DFT results

* orthorhombic ordered PbS₀.₂₅Se₀.₇₅ (Cmmm): HSE06 computed smallest direct gap 0.767 eV
* C17H13F3O5S (P-1), at 2 GPa: HISS computed smallest direct gap 2.491 eV, hole effective mass (harmonic mean over directions) 1.469 m_0